Calculated properties

cubic TmMg(110) on trigonal GST(0001); r2SCAN+rVV10 with HSE06 band edges (remark: this method failed a lab check: a barrier's change between two metals on one substrate; 4f levels left out); electron barrier: -0.00976 eV; hole barrier: 0.343 eV
Ba2Ag3AuSn4 [P-4m2]; r2SCAN; density: 7.89 g/cm³
NbBS [P-3m1]; r2SCAN+rVV10; mean Bader basin volume (Nb): 11.6 Å³; mean Bader basin volume (B): 8.7 Å³; mean Bader basin volume (S): 22.0 Å³
NaC9H7O7 [P-1], -1.5% uniaxial strain along [001], other dimensions held; LDA (remark: doubtful); mean electron effective mass: 8.62 m_e
Pt2Cu3Ag3 [R-3m, rhombohedral], 1 + 1 superlattice; vdW-DF2 (remark: doubtful: it includes the strain energy of another functional's geometry); formation energy: 0.1 eV/atom
CaTiGe3 [P63/mmc, hexagonal]; r2SCAN; bulk modulus: 82 GPa
Hf0.71Al0.19Zr0.1O1.25N0.44 glass; r2SCAN+rVV10 (remark: a learned potential made the glass); mean Born charge (Al): 2.93 e; mean Born charge (Hf): 4.86 e; mean Born charge (N): -3.09 e; mean Born charge (O): -2.52 e; mean Born charge (Zr): 4.99 e
AsF [P-1, triclinic]; r2SCAN+rVV10; computed least direct gap: 0.64 eV
PbFeO(BO3) [Pnma]; r2SCAN+U; Neel temperature: 106 K; mean field temperature: 156 K; Curie Weiss temperature: -163 K; magnon bandwidth: 16 meV; fastest magnon speed: 7.3 km/s; slowest magnon speed: 5.5 km/s
NbAu2Co [P4/mmm, tetragonal]; SevenNet-0 (machine-learned potential) (remark: doubtful: it relaxed to a cell whose proportions differ from the given one's by over 8%); lowest optical phonon at the zone centre (negative if imaginary): 46.13 cm⁻¹
VRh6Al [P4/mmm], Cu substituting for Rh (site 2 of 2), 1 in 24; HSE06; density of states within about 0.4 eV of the Fermi level: 0.488 states/eV per atom
Sn8SSe6Te [Cmmm, orthorhombic]; PET-OMAD-S (machine-learned potential); formation energy: -0.4 eV/atom
Ag2BiO3 [Pnn2, orthorhombic]; HSE06 + spin-orbit coupling; undoped conductivity over relaxation time (a, 900 K): 0.00047 ×10¹⁸ per Ω m s; undoped conductivity over relaxation time (b, 900 K): 0.0010 ×10¹⁸ per Ω m s; undoped conductivity over relaxation time (c, 900 K): 0.00064 ×10¹⁸ per Ω m s
La2MgAu3Sn4 [P-4m2, tetragonal]; r2SCAN; electrons per atom (filled shells, Sn 5s): 1.5; band centre from the Fermi level (filled shells, Sn 5s): -7.73 eV; electrons per atom (filled shells, Sn 5p): 3.1; band centre from the Fermi level (filled shells, Sn 5p): -3.15 eV
CuGaIBr3 [P1, triclinic]; HSE06; computed least direct gap: 3.25 eV; computed band gap with spin-orbit coupling: 3.13 eV; computed least direct gap with spin-orbit coupling: 3.13 eV
Ba3MgIr2O9 [P-3m1], at 600 K; r2SCAN (remark: metallic, and in good metals electrons carry most of the heat; the lattice part leaves out scattering by electrons, so may be too high); lattice thermal conductivity within one 100 nm grain (a): 2.6 W/(m K); lattice thermal conductivity within one 100 nm grain (b): 2.6 W/(m K); lattice thermal conductivity within one 100 nm grain (c): 2.2 W/(m K)